DFT results

* MgS (R3m): r²SCAN calculated minimum direct energy gap 4.14 eV